r2SCAN meta-GGA run on yttrium bismuth rhodium oxide Y6Bi17RhO36 in P1 (remark: the magnetic order is undecided) finished: total spin moment per formula unit = 2.00 μB